DFT results

compound; space group; theory; result
CsAgHfTe3; Cmcm, no. 63; r²SCAN+rVV10; conventional cell volume (24 atoms) 789.8 Å³
RbO3Cl; R3m, no. 160; PBEsol; "conventional cell volume (hexagonal axes, 15 atoms) 259.0 Å³; volume per atom 17.27 Å³"
B1 NaH; -; PBEsol; "conventional cell volume 110.2 Å³; number of atoms in the cell 8"
K2Li4Ac2BiSb3; Cm, no. 8; HSE06; "conventional cell volume (24 atoms) 739.1 Å³; volume per atom 30.79 Å³"
NbSi4C5; P3m1, no. 156; GFN1-xTB (tight binding); "conventional cell volume 117.8 Å³; number of atoms in the cell 10"
Ge4NF4Cl; Cm; rVV10; "conventional cell volume 403.7 Å³; number of atoms in the cell 20; volume per atom 20.18 Å³"
LaRh; Cmcm; r²SCAN; conventional cell volume (8 atoms) 189.0 Å³
WO3; Fd-3m, no. 227; PBE; conventional cell volume (64 atoms) 1102 Å³
RbCuFeF7; I4mm; r²SCAN; conventional cell volume (Z = 2) 316.0 Å³
Cd5SeTe4; Imm2; vdW-DF-cx; conventional cell volume (20 atoms) 667.1 Å³
ZrMnSb; F-43m, no. 216; r²SCAN; conventional cell volume (12 atoms) 252.6 Å³
Mg3SeTe2; P3m1, no. 156; PET-OMAD-S+D3(BJ) (machine-learned potential); "conventional cell volume (Z = 2) 355.7 Å³; volume per atom 29.64 Å³"
ω-Zr; P6/mmm, no. 191; EAM (force field); conventional cell volume (3 atoms) 70.34 Å³
Al2S2Te; I41md; WC; "conventional cell volume 497.2 Å³; number of atoms in the cell 20"
Hg4Zn2Se5Te; P3m1, no. 156; PET-OMat-S (machine-learned potential); "conventional cell volume (Z = 1) 352.5 Å³; volume per atom 29.37 Å³"
CuSbS2; R3m, no. 160; LDA; conventional cell volume (hexagonal axes, Z = 3) 251.8 Å³
SnSb3; R-3m, no. 166; PET-MAD-S 1.6 (machine-learned potential); "conventional cell volume (hexagonal axes) 741.6 Å³; number of atoms in the cell 24; volume per atom 30.90 Å³"
Cu4Sn2SiGeO12; R3, no. 146; PBE; "conventional cell volume (hexagonal axes) 625.9 Å³; number of formula units Z 3"
ScNbO4; I-4m2, no. 119; r²SCAN; conventional cell volume (Z = 2) 157.8 Å³
LaTi2Al4; I4/mmm, no. 139; MACE-MPA-0 (machine-learned potential); "conventional cell volume 267.6 Å³; number of atoms in the cell 14; volume per atom 19.12 Å³"
CoNiAlSi2; Pm, no. 6; SevenNet-0 (machine-learned potential); conventional cell volume (Z = 4) 254.0 Å³
CoCu; P-3m1, no. 164; EAM (force field); conventional cell volume (Z = 2) 46.09 Å³
Mo3WCr2Pd2N2; Fmmm, no. 69; MACE-MPA-0 (machine-learned potential); "conventional cell volume 527.5 Å³; number of atoms in the cell 40"
Zn2AlNO2; Cmc21, no. 36; LDA; conventional cell volume (24 atoms) 260.9 Å³
Ag2GeS2Te; Cmc21, no. 36; PET-MAD-S 1.6 (machine-learned potential); conventional cell volume (24 atoms) 607.4 Å³
AgNCO; R3m, no. 160; HSE06; "conventional cell volume (hexagonal axes) 192.8 Å³; number of formula units Z 3; volume per atom 16.07 Å³"
V2MoO6F4; Fmm2; r²SCAN+rVV10; conventional cell volume (Z = 4) 679.1 Å³
GeSi2; I41/amd; r²SCAN+rVV10; "conventional cell volume 249.4 Å³; number of atoms in the cell 12"
CsRbZn2P2; P-3m1; vdW-DF; "conventional cell volume 174.0 Å³; number of formula units Z 1; volume per atom 29.01 Å³"
Y8Se3; R-3m; r²SCAN+rVV10; "conventional cell volume (hexagonal axes) 955.5 Å³; number of formula units Z 3"
FeCoPd; I4mm; PBE; conventional cell volume (6 atoms) 77.77 Å³
W2IrRh; Cmmm, no. 65; PBEsol; conventional cell volume (8 atoms) 116.7 Å³